Simulation summary

## Zn(OH)2·H2O (#159)
r2SCAN results
magnetic moment: 0.00 μB/formula unit

## Zn2VN3 (Cmc21)
r2SCAN+rVV10 results
magnetic moment: 0.00 μB per formula unit

## Fe2P3Se (#6)
r2SCAN results
net moment: 0.2 μB per formula unit

## sodium metathioantimonite (NaSbS2) (#1)
HSE06 results
magnetic moment per formula unit: 0.00 μB

## La2AgIn (Fm-3m)
PBE results
net moment: 0.37 μB per formula unit

## HfCr4Al3 (#123)
r2SCAN results
remark: another spin order may be lower
total spin moment: 10.52 μB/formula unit

## KGeTaO5 (#15)
r2SCAN results
total magnetic moment: 0.00 μB/formula unit

## RbCu3S2 (#164)
r2SCAN+rVV10 results
net moment per formula unit: 0.00 μB

## CaBiO2I (#63)
r2SCAN+rVV10 results
net moment per formula unit: 0.00 μB

## LaBeB3O7 (#7)
r2SCAN+rVV10 results
magnetic moment per formula unit: 0.00 μB

## Zn4Sb2O9 (#165)
HSE06 results
magnetic moment: 0.00 μB per formula unit

## LaNi4Cu (#65)
PBEsol results
total spin moment: 0.00 μB per formula unit